Computed values

Crystal	Symmetry	Functional	Result
Pt$_2$RhCa$_2$	Immm	r2SCAN	Ca 3d projected DOS at the Fermi level (states/eV per Ca atom) 0.10; Rh 4d projected DOS at the Fermi level (states/eV per Rh atom) 0.54; Pt 5d projected DOS at the Fermi level (states/eV per Pt atom) 0.24
Mg$_2$YS$_3$	P$\bar{3}$m1	r2SCAN	Y 4d projected DOS at the Fermi level (states/eV per Y atom) 0.96; S 3p projected DOS at the Fermi level (states/eV per S atom) 0.043
CuNi$_2$Co	Pmmm	r2SCAN	Co 3d projected DOS at the Fermi level (states/eV per Co atom) 1.01; Ni 3d projected DOS at the Fermi level (states/eV per Ni atom) 0.59; Cu 3d projected DOS at the Fermi level (states/eV per Cu atom) 0.20
In$_2$Ag$_3$MgY$_3$	Amm2	r2SCAN	Y 4d projected DOS at the Fermi level (states/eV per Y atom) 1.06; Ag 4d projected DOS at the Fermi level (states/eV per Ag atom) 0.051; In 5s projected DOS at the Fermi level (states/eV per In atom) 0.034; In 5p projected DOS at the Fermi level (states/eV per In atom) 0.53
MoRu2Zn	Fm-3m	r2SCAN	Mo 4d projected DOS at the Fermi level (states/eV per Mo atom) 0.30; Ru 4d projected DOS at the Fermi level (states/eV per Ru atom) 0.16; Zn 3d projected DOS at the Fermi level (states/eV per Zn atom) 0.010
CuPd$_4$Y$_2$P$_3$	P$\bar{4}$m2	r2SCAN	Y 4d projected DOS at the Fermi level (states/eV per Y atom) 0.50; Pd 4d projected DOS at the Fermi level (states/eV per Pd atom) 0.25; Cu 3d projected DOS at the Fermi level (states/eV per Cu atom) 0.11; P 3p projected DOS at the Fermi level (states/eV per P atom) 0.32
Ni$_4$LaP$_3$	P4/mmm	r2SCAN	La 5d projected DOS at the Fermi level (states/eV per La atom) 0.76; La 4f projected DOS at the Fermi level (states/eV per La atom) 0.11; Ni 3d projected DOS at the Fermi level (states/eV per Ni atom) 0.85; P 3p projected DOS at the Fermi level (states/eV per P atom) 0.52
Al$_2$Pd$_3$Ti$_4$	C2/m	r2SCAN	Ti 3d projected DOS at the Fermi level (states/eV per Ti atom) 0.89; Pd 4d projected DOS at the Fermi level (states/eV per Pd atom) 0.22; Al 3p projected DOS at the Fermi level (states/eV per Al atom) 0.28
Al$_8$V$_5$	Cm	r2SCAN	V 3d projected DOS at the Fermi level (states/eV per V atom) 0.75; Al 3p projected DOS at the Fermi level (states/eV per Al atom) 0.14
AgSrSb$_2$	Pnma	r2SCAN+rVV10	Sr 4d projected DOS at the Fermi level (states/eV per Sr atom) 0.38; Ag 4d projected DOS at the Fermi level (states/eV per Ag atom) 0.16; Sb 5s projected DOS at the Fermi level (states/eV per Sb atom) 0.013; Sb 5p projected DOS at the Fermi level (states/eV per Sb atom) 0.73
InZn$_2$Th$_2$	Cmmm	r2SCAN	Th 6d projected DOS at the Fermi level (states/eV per Th atom) 0.93; Th 5f projected DOS at the Fermi level (states/eV per Th atom) 0.23; Zn 3d projected DOS at the Fermi level (states/eV per Zn atom) 0.017; In 5s projected DOS at the Fermi level (states/eV per In atom) 0.016; In 5p projected DOS at the Fermi level (states/eV per In atom) 0.46
IrMo$_2$B$_2$	P4/mbm	r2SCAN	Mo 4d projected DOS at the Fermi level (states/eV per Mo atom) 0.67; Ir 5d projected DOS at the Fermi level (states/eV per Ir atom) 0.35; B 2p projected DOS at the Fermi level (states/eV per B atom) 0.047
Sr2Pd3Ge4Si	P-4m2	r2SCAN	Sr 4d projected DOS at the Fermi level (states/eV per Sr atom) 0.32; Pd 4d projected DOS at the Fermi level (states/eV per Pd atom) 0.23; Ge 4s projected DOS at the Fermi level (states/eV per Ge atom) 0.060; Ge 4p projected DOS at the Fermi level (states/eV per Ge atom) 0.41; Si 3p projected DOS at the Fermi level (states/eV per Si atom) 0.18
Al$_2$Sc$_2$Y	Cmcm	r2SCAN	Y 4d projected DOS at the Fermi level (states/eV per Y atom) 0.86; Sc 3d projected DOS at the Fermi level (states/eV per Sc atom) 0.75; Al 3p projected DOS at the Fermi level (states/eV per Al atom) 0.24
GaZnMg$_4$	R$\bar{3}$m	r2SCAN	Zn 3d projected DOS at the Fermi level (states/eV per Zn atom) 0.003; Ga 4s projected DOS at the Fermi level (states/eV per Ga atom) 0.040; Ga 4p projected DOS at the Fermi level (states/eV per Ga atom) 0.90
Rh$_2$BaGe$_2$	Fddd	r2SCAN	Ba 5d projected DOS at the Fermi level (states/eV per Ba atom) 0.43; Rh 4d projected DOS at the Fermi level (states/eV per Rh atom) 0.65; Ge 4s projected DOS at the Fermi level (states/eV per Ge atom) 0.041; Ge 4p projected DOS at the Fermi level (states/eV per Ge atom) 0.38
Ti$_3$HfC$_4$	Pm$\bar{3}$m	r2SCAN	Hf 5d projected DOS at the Fermi level (states/eV per Hf atom) 0.061; Ti 3d projected DOS at the Fermi level (states/eV per Ti atom) 0.12; C 2p projected DOS at the Fermi level (states/eV per C atom) 0.12
Al$_8$Fe$_4$Eu	I4/mmm	r2SCAN	Eu 5d projected DOS at the Fermi level (states/eV per Eu atom) 0.48; Eu 4f projected DOS at the Fermi level (states/eV per Eu atom) 1.09; Fe 3d projected DOS at the Fermi level (states/eV per Fe atom) 0.94; Al 3p projected DOS at the Fermi level (states/eV per Al atom) 0.19
Y4RuSb	C2/c	r2SCAN	Y 4d projected DOS at the Fermi level (states/eV per Y atom) 0.94; Ru 4d projected DOS at the Fermi level (states/eV per Ru atom) 0.21; Sb 5s projected DOS at the Fermi level (states/eV per Sb atom) 0.023; Sb 5p projected DOS at the Fermi level (states/eV per Sb atom) 0.19
Ag$_4$Zr	I4/m	r2SCAN	Zr 4d projected DOS at the Fermi level (states/eV per Zr atom) 1.16; Ag 4d projected DOS at the Fermi level (states/eV per Ag atom) 0.054
InNb$_4$Hf	Cmmm	r2SCAN	Hf 5d projected DOS at the Fermi level (states/eV per Hf atom) 0.55; Nb 4d projected DOS at the Fermi level (states/eV per Nb atom) 0.73; In 5s projected DOS at the Fermi level (states/eV per In atom) 0.038; In 5p projected DOS at the Fermi level (states/eV per In atom) 0.27
CrAu6Ga	Fmmm	r2SCAN	Cr 3d projected DOS at the Fermi level (states/eV per Cr atom) 0.67; Au 5d projected DOS at the Fermi level (states/eV per Au atom) 0.091; Ga 4s projected DOS at the Fermi level (states/eV per Ga atom) 0.15; Ga 4p projected DOS at the Fermi level (states/eV per Ga atom) 0.40
Ga$_3$Ag$_4$Mg$_4$	C2/m	r2SCAN	Ag 4d projected DOS at the Fermi level (states/eV per Ag atom) 0.037; Ga 4s projected DOS at the Fermi level (states/eV per Ga atom) 0.065; Ga 4p projected DOS at the Fermi level (states/eV per Ga atom) 0.45
Zn$_6$Au$_8$Ag	R$\bar{3}$	r2SCAN	Ag 4d projected DOS at the Fermi level (states/eV per Ag atom) 0.034; Au 5d projected DOS at the Fermi level (states/eV per Au atom) 0.064; Zn 3d projected DOS at the Fermi level (states/eV per Zn atom) 0.006
Ag$_2$Pd$_2$Sr$_5$	Cmce	r2SCAN	Sr 4d projected DOS at the Fermi level (states/eV per Sr atom) 0.57; Pd 4d projected DOS at the Fermi level (states/eV per Pd atom) 0.095; Ag 4d projected DOS at the Fermi level (states/eV per Ag atom) 0.019
Ag7FeF12	R-3	r2SCAN+U	Ag 4d projected DOS at the Fermi level (states/eV per Ag atom) 0.52; Fe 3d projected DOS at the Fermi level (states/eV per Fe atom) 0.026; F 2p projected DOS at the Fermi level (states/eV per F atom) 0.12
Al$_4$Pd$_6$Ca	P$\bar{6}$m2	r2SCAN	Ca 3d projected DOS at the Fermi level (states/eV per Ca atom) 0.29; Pd 4d projected DOS at the Fermi level (states/eV per Pd atom) 0.16; Al 3p projected DOS at the Fermi level (states/eV per Al atom) 0.33
SnPtDy	P$\bar{6}$2m	r2SCAN	Dy 5d projected DOS at the Fermi level (states/eV per Dy atom) 0.35; Pt 5d projected DOS at the Fermi level (states/eV per Pt atom) 0.14; Sn 5s projected DOS at the Fermi level (states/eV per Sn atom) 0.026; Sn 5p projected DOS at the Fermi level (states/eV per Sn atom) 0.17
Cu$_3$Bi$_4$SrO$_{12}$	Im$\bar{3}$	r2SCAN+U	Sr 4d projected DOS at the Fermi level (states/eV per Sr atom) 0.004; Bi 6s projected DOS at the Fermi level (states/eV per Bi atom) 0.14; Bi 6p projected DOS at the Fermi level (states/eV per Bi atom) 0.024; Cu 3d projected DOS at the Fermi level (states/eV per Cu atom) 0.089; O 2p projected DOS at the Fermi level (states/eV per O atom) 0.12
Ag$_9$Hf	C2/m	r2SCAN	Hf 5d projected DOS at the Fermi level (states/eV per Hf atom) 1.37; Ag 4d projected DOS at the Fermi level (states/eV per Ag atom) 0.051
CrAc$_2$CeO$_6$	Fm$\bar{3}$m	r2SCAN+U	Ce 5d projected DOS at the Fermi level (states/eV per Ce atom) 0.001; Ce 4f projected DOS at the Fermi level (states/eV per Ce atom) 1.60; Cr 3d projected DOS at the Fermi level (states/eV per Cr atom) 0.00; Ac 6d projected DOS at the Fermi level (states/eV per Ac atom) 0.052; Ac 5f projected DOS at the Fermi level (states/eV per Ac atom) 0.009; O 2p projected DOS at the Fermi level (states/eV per O atom) 0.001
Zn$_4$PdZr$_5$	P4/mmm	r2SCAN	Zr 4d projected DOS at the Fermi level (states/eV per Zr atom) 0.62; Pd 4d projected DOS at the Fermi level (states/eV per Pd atom) 0.33; Zn 3d projected DOS at the Fermi level (states/eV per Zn atom) 0.006